Calculated properties

1. Tc3As7 [Cmcm]: r²SCAN unit-cell volume (40 atoms) 679.6 Å³
2. barium monouranate (BaUO4) [R-3m]: r²SCAN unit-cell volume (hexagonal axes, 18 atoms) 269.5 Å³
3. LaMgTl [P-62m]: r²SCAN unit-cell volume (9 atoms) 257.8 Å³, volume per atom 28.65 Å³
4. InSn [P-6m2]: r²SCAN unit-cell volume (2 atoms) 53.43 Å³
5. MgHg3S4 [C2/m]: SG4 unit-cell volume (16 atoms) 328.7 Å³
6. Cu2CdPtO4 [C2/m]: r2SCAN+rVV10 unit-cell volume (16 atoms) 211.7 Å³
7. B2 RhGa [Pm-3m]: PBE0 unit-cell volume (Z = 1) 26.98 Å³
8. Ga3AlAs4 [Pm]: GGA-PBE unit-cell volume (8 atoms) 191.0 Å³, volume per atom 23.88 Å³
9. MnCoSn2O6 [R3]: SevenNet-l3i5 (machine-learned potential) (remark: not the ground state) unit-cell volume (hexagonal axes) 364.1 Å³, number of formula units Z 3
10. Ba3Lu2O6 [I4/mmm]: r²SCAN unit-cell volume 397.7 Å³, number of formula units Z 2
11. SrBr2 [Pnma]: r2SCAN+rVV10 unit-cell volume (Z = 4) 359.3 Å³, volume per atom 29.94 Å³
12. Sn4Ge5C [R3m]: GFN1-xTB (tight binding) unit-cell volume (hexagonal axes, 30 atoms) 758.2 Å³
13. TlRuCrO6 [P312]: r²SCAN unit-cell volume (9 atoms) 105.4 Å³
14. C20H8Se2 [P2_1/c]: r2SCAN+D3(BJ)-ATM unit-cell volume (Z = 2) 657.0 Å³
15. Zr3PdHg4 [I4/mmm]: MACE-MPA-0 (machine-learned potential) unit-cell volume (Z = 2) 333.3 Å³
16. CuInCl4 [I-4]: vdW-DF3-opt2 unit-cell volume 300.7 Å³, number of formula units Z 2, volume per atom 25.06 Å³
17. Zr3TiO8 [Pmm2]: rigid-ion Morse (force field) unit-cell volume 135.9 Å³, number of formula units Z 1
18. Y3Ag4Al2 [C2/m]: GGA-PBEsol unit-cell volume (Z = 2) 378.2 Å³
19. ZrPdTe4 [P-3m1]: rev-vdW-DF2 unit-cell volume 165.1 Å³, number of formula units Z 1
20. Ag2HgSnS2Se2 [P1]: HSE06 unit-cell volume (Z = 3) 639.3 Å³
21. W2TiRuO8 [P2/m]: SevenNet-l3i5 (machine-learned potential) (remark: doubtful: it relaxed to a cell whose proportions differ from the given one's by over 8%) unit-cell volume 137.0 Å³, number of formula units Z 1
22. W3MoSe12 [P4mm]: GGA-PBEsol unit-cell volume (16 atoms) 517.8 Å³, volume per atom 32.36 Å³
23. KAlSeTe [P21]: HSE06 unit-cell volume 522.0 Å³, number of formula units Z 4, volume per atom 32.62 Å³
24. La2Cu2Cd [P4/mbm]: r²SCAN unit-cell volume 241.5 Å³, number of formula units Z 2, volume per atom 24.15 Å³
25. CaC2-type strontium acetylide: PBEsol+D3(BJ) unit-cell volume 109.0 Å³, number of atoms in the cell 6, volume per atom 18.17 Å³
26. WTeO6 [Imma]: r²SCAN unit-cell volume (32 atoms) 521.9 Å³
27. MoPd9Au2 [I4/mmm]: MACE-MPA-0 (machine-learned potential) unit-cell volume 756.3 Å³, number of atoms in the cell 48, volume per atom 15.76 Å³
28. MnWIr6 [P-6m2]: PET-OMat-S (machine-learned potential) (remark: not the ground state) unit-cell volume 114.8 Å³, number of atoms in the cell 8
29. CdInO2 [R-3m]: r²SCAN unit-cell volume (hexagonal axes, 12 atoms) 169.4 Å³, volume per atom 14.12 Å³
30. Ba2AgScO4 [P4/mmm]: r2SCAN+rVV10 unit-cell volume 141.1 Å³, number of formula units Z 1
31. BaCaNI [Pmm2]: GGA-PBEsol unit-cell volume (Z = 1) 129.8 Å³
32. FeRuSb [F-43m]: GGA-PBE unit-cell volume (Z = 4) 219.5 Å³